DFT results

According to r2SCAN with the coupling to phonons, TiGaGe [#63] has a Sommerfeld constant γ from r2SCAN of 4.97 mJ/(mol K²).